At the r2SCAN+rVV10 level, NaBr(110)/CsGeI3(11-20) shows a work of separation per unit area of 0.210 J m-2, a minimum interfacial distance of 3.16 Å and an interface dipole of 0.0143 eV.

At the r2SCAN+rVV10 level, NiSi(001)/Ca4P2O(001) (remark: this method failed a lab check: work of separation) shows a work of separation per unit area of 1.48 J m-2.

At the r2SCAN+rVV10 level, ScNiSb(110)/InOF(101) shows a work of separation per unit area of 2.09 J m-2, a minimum interfacial distance of 1.97 Å and an interface dipole of -1.03 eV.

At the r2SCAN+rVV10 level, Hf(0001) on GaPO4(01−12) (berlinite structure) (remark: this method failed its lab check) shows an interface separation energy of 2.49 J m-2, an adhesion energy W_ad (capped at twice the metal's surface energy) of 2.49 J m-2 and a contact angle (CA) of 81 degrees.

At the r2SCAN+rVV10 level, TiN(100)/TiO2(100) [P42/mnm] (remark: this method failed a lab check: work of separation) shows a work of separation per unit area of 1.56 J m-2.

According to r2SCAN+rVV10, P42/mnm CoF2(100) on P63/mmc LiO(10-12) has a work of separation per unit area of 1.67 J m-2, a minimum interfacial distance of 1.78 Å and an interface dipole of 1.98 eV.

At the r2SCAN+rVV10 level, Mo3Si(100)/body-centered cubic W(100) shows a work of separation per unit area of 5.51 J m-2, a minimum interfacial distance of 2.57 Å and a contact potential difference Φ(Mo3Si) − Φ(W) of -0.405 eV.

According to r2SCAN+rVV10, rhombohedral Al2O3(11-23)/MgS(100) has a work of separation per unit area of 1.32 J m-2, a minimum interfacial distance of 2.02 Å and an interface dipole of -0.959 eV.

According to r2SCAN+rVV10, Sb2S3(100)/Ca3AsN(100) has a work of separation per unit area of 1.01 J m-2, a minimum interfacial distance of 1.95 Å and an interface dipole of 2.45 eV.

At the r2SCAN+rVV10 level, Sm(0001)/Ca2AsI(10-14) (remark: this method failed a lab check: work of separation) shows a work of separation per unit area of 1.03 J m-2.

At the r2SCAN+rVV10 level, Co2MnSi(110)/Ge(110) (remark: this method failed a lab check: work of separation) shows a work of separation per unit area of 2.89 J m-2.

At the r2SCAN+rVV10 level, MgO(110) covered by Rh(001) (remark: this method failed a lab check: a work of adhesion's change between two substrates) shows an interface separation energy of 2.16 J m-2, an adhesion energy W_ad (capped at twice the metal's surface energy) of 2.16 J m-2 and a contact angle (CA) of 107 degrees.

At the r2SCAN+rVV10 level, VN(110) covered by Re(0001) shows an interface separation energy of 4.07 J m-2, an adhesion energy W_ad (capped at twice the metal's surface energy) of 4.07 J m-2, a contact angle (CA) of 74.4 degrees and a metal–substrate distance of 1.88 Å.

According to r2SCAN+rVV10, P21/m Ta2Se3(10-1) on Fm-3m Au(110), fit 2 has a work of separation per unit area of 0.978 J m-2, a minimum interfacial distance of 2.59 Å and a contact potential difference Φ(Ta2Se3) − Φ(Au) of -0.424 eV.

According to r2SCAN+rVV10, NdB6(111)/CdP2(110) (remark: this method failed a lab check: work of separation) has a work of separation per unit area of 0.933 J m-2.

According to r2SCAN+rVV10, VRh3(100)/BaTe2(101) (remark: this method failed a lab check: work of separation) has a work of separation per unit area of 2.76 J m-2.